Nb₂Pd₂Pt in Immm, #71; DFT-r2SCAN; plasma frequency 5.60 eV; rms Fermi velocity 5.39 ×10⁵ m/s; resistivity times mean free path 8.90 ×10⁻¹⁶ Ω m²; lowest plasma frequency 3.64 eV; highest plasma frequency 6.97 eV; resistivity times mean free path along best axis 6.16 ×10⁻¹⁶ Ω m²
Sr₄Nb₃O₁₀ in Pbca, #61; DFT-r2SCAN; calculated band gap 0.00 eV
CaFePuO₆ in P3̄1c, #163; r²SCAN+U; energy above hull 54 meV/atom; density 5.97 g/cm³; formation energy with spin-orbit coupling -2.548 eV/atom
Li₉Sr₂Cu₁₉ in P3̄m1, #164; r²SCAN+rVV10; bulk modulus 38 GPa
Co3RuAg6Cu6 in Pm; DFT-PBEsol; shortest distance from Ag to its first shell of neighbours 2.657 Å; longest distance from Ag to its first shell of neighbours 2.819 Å
VNbO₄ in P2₁/m, #11; DFT-PBEsol; density of states within about 0.4 eV of the Fermi level 0.335 states/eV per atom; spin polarisation near the Fermi level 65.31 %; largest spin moment on one atom 1.517 μB
W₂P₃ in P6̄m2, #187; DFT-PBEsol; volume 15.4 Å³/atom
Eu₂BiS₄(101) slab in Pnma, #62, S termination above Bi and Eu; DFT-r2SCAN; outer atoms move out from slab middle (S) -0.11 Å